Crystal	Symmetry	Theory	Result
In2Pd3As	No. 63	r2SCAN meta-GGA	unit cell volume 451.9 Å³; number of formula units Z 4
SnSTe	P-3m1	DFT-LDA	unit cell volume (Z = 2) 153.3 Å³
Hf2ZnO5	No. 63	r2SCAN meta-GGA	unit cell volume 424.0 Å³; number of atoms in the cell 32; volume per atom 13.25 Å³
TaCuO3	No. 167	DFT (PBE)	unit cell volume (hexagonal axes, Z = 6) 339.8 Å³
InCo6Fe5	No. 71	DFT (PBEsol)	unit cell volume (24 atoms) 278.5 Å³; volume per atom 11.61 Å³
Ca4CsAs3	No. 123	DFT (PBEsol)	unit cell volume (Z = 1) 279.9 Å³; volume per atom 34.99 Å³
ZnCdTe2	P-4m2	DFT (PBEsol)	unit cell volume 247.8 Å³; number of formula units Z 2; volume per atom 30.98 Å³
Y2S3	No. 12	PET-OMat-S (machine-learned potential)	unit cell volume (20 atoms) 519.7 Å³
Hf2SiNi4Ge4	No. 71	DFT (PBEsol)	unit cell volume (Z = 2) 320.2 Å³; volume per atom 14.56 Å³
NiCuZnAl	F-43m	DFT (PBEsol)	unit cell volume 193.3 Å³; number of formula units Z 4; volume per atom 12.08 Å³
Cu3RbS2	No. 12	DFT (PBEsol)	unit cell volume (Z = 4) 431.0 Å³
2H-GaP	-	r2SCAN meta-GGA	unit cell volume 81.01 Å³; number of formula units Z 2; volume per atom 20.25 Å³